Crystal  Symmetry  Functional  Result
Mg2Sc2O5  P6_3/mmc, hexagonal  SevenNet-l3i5 (machine-learned potential)  unit cell volume 225.4 Å³; number of formula units Z 2
Fe6Ge5  C2/m, monoclinic  r2SCAN+rVV10  unit-cell volume 572.4 Å³; number of formula units Z 4
Sc2SeTe2  R-3m, rhombohedral  optPBE-vdW  volume of the unit cell (hexagonal axes) 426.6 Å³; number of formula units Z 3
K9Fe2O7  P213  r2SCAN+U  unit cell volume 1310 Å³; number of atoms in the cell 72
Tl3LuNb2O8  P-3m1  r2SCAN+rVV10  unit cell volume 243.6 Å³; number of atoms in the cell 14
SnVN2F2  Pm, monoclinic  PET-OMat-S (machine-learned potential)  cell volume (6 atoms) 73.87 Å³
CoSnF6  R-3, rhombohedral  GGA-PBEsol  unit-cell volume (hexagonal axes, 24 atoms) 326.3 Å³
Ca2MgSe3  Immm, orthorhombic  rev-vdW-DF2  volume of the conventional unit cell (12 atoms) 289.4 Å³